Calculated properties

Calculations on orthorhombic Sn₂CaTe₃ (space group No. 71) with r²SCANh yield a total spin moment per formula unit of 0.00 μB.